{"formula": "rhombohedral NaInSeTe", "sg": "R3m", "xc": "PET-OMat-S (machine-learned potential)", "conventional cell volume (hexagonal axes, Z = 3) [Å³]": 436.3}
{"formula": "rhombohedral In2Al3P5", "sg": "R3m", "xc": "GFN1-xTB (tight binding)", "cell volume V (hexagonal axes) [Å³]": 701.2, "number of formula units Z": 3}
{"formula": "LiTaRuSi", "sg": "F-43m", "xc": "LDA", "volume of the unit cell (Z = 4) [Å³]": 210.3, "volume per atom [Å³]": 13.15}
{"formula": "trigonal Cd5Se4S", "sg": "P3m1", "xc": "r²SCAN", "unit cell volume [Å³]": 563.0, "number of atoms in the cell": 20, "volume per atom [Å³]": 28.15}
{"formula": "monoclinic Cu4SiGeTe6", "sg": "Cm", "xc": "r²SCAN", "cell volume [Å³]": 634.3, "number of atoms in the cell": 24}
{"formula": "orthorhombic Zr2N", "sg": "Pnnm", "xc": "rev-vdW-DF2", "cell volume V [Å³]": 96.07, "number of atoms in the cell": 6, "volume per atom [Å³]": 16.01}
{"formula": "orthorhombic CdHgSSe", "sg": "Pmm2", "xc": "SG4", "unit cell volume [Å³]": 107.4, "number of formula units Z": 1}
{"formula": "Ni3Cu", "sg": "P4/mmm", "xc": "SevenNet-l3i5 (machine-learned potential)", "unit cell volume [Å³]": 43.88, "number of formula units Z": 1, "volume per atom [Å³]": 10.97}
{"formula": "orthorhombic Ti3Pb", "sg": "Cmcm", "xc": "GGA-PBEsol", "unit cell volume [Å³]": 286.5, "number of atoms in the cell": 16}
{"formula": "orthorhombic CsMn4PSe3", "sg": "Amm2", "xc": "r2SCAN+rVV10", "unit cell volume (Z = 2) [Å³]": 512.5}
{"formula": "cubic perovskite lead zirconium oxide", "xc": "r²SCAN", "volume of the unit cell [Å³]": 71.97, "number of atoms in the cell": 5, "volume per atom [Å³]": 14.39}
{"formula": "Gd3ScN", "sg": "Pm-3m", "xc": "HSE06", "unit-cell volume (Z = 1) [Å³]": 124.3}
{"formula": "tetragonal CeCoIrGe2", "sg": "I-4m2", "xc": "GGA-PBEsol", "unit cell volume [Å³]": 167.5, "number of atoms in the cell": 10}
{"formula": "tetragonal Ti2Ag", "sg": "I4/mmm", "xc": "r2SCAN+D3", "unit cell volume [Å³]": 100.2, "number of formula units Z": 2}
{"formula": "Cd2TiO4", "sg": "C2/m", "xc": "GGA-PBEsol", "volume of the conventional unit cell [Å³]": 166.8, "number of atoms in the cell": 14}
{"formula": "zinc blende cadmium(II) sulfide", "xc": "PBEsol+D3(BJ)", "volume of the unit cell (8 atoms) [Å³]": 190.1, "volume per atom [Å³]": 23.77}
{"formula": "monoclinic ZrTi3Si4", "sg": "Pm", "xc": "GGA-PBE", "unit cell volume [Å³]": 125.5, "number of formula units Z": 1}
{"formula": "hexagonal Ti5Ge3", "sg": "P63/mcm", "xc": "r²SCAN", "unit-cell volume (Z = 2) [Å³]": 256.3}
{"formula": "tetragonal TiRh2Ge", "sg": "I4/mmm", "xc": "HSE12", "volume of the unit cell (Z = 2) [Å³]": 110.7, "volume per atom [Å³]": 13.83}
{"formula": "TaZn3", "sg": "P-6m2", "xc": "GGA-PBEsol", "unit cell volume [Å³]": 60.82, "number of formula units Z": 1}
{"formula": "calcite-type AlBO3", "sg": "R-3c", "xc": "MACE-MPA-0 (machine-learned potential)", "volume of the unit cell (hexagonal axes, 30 atoms) [Å³]": 247.5}
{"formula": "tetragonal TaZnGa2", "sg": "P4/mmm", "xc": "GGA-PBEsol", "cell volume [Å³]": 60.87, "number of formula units Z": 1}
{"formula": "hexagonal HfRuGe", "sg": "P-62m", "xc": "r²SCAN", "unit cell volume [Å³]": 145.7, "number of atoms in the cell": 9}
{"formula": "OsSbP", "sg": "P21/c", "xc": "r2SCAN+rVV10", "unit-cell volume [Å³]": 214.9, "number of formula units Z": 4}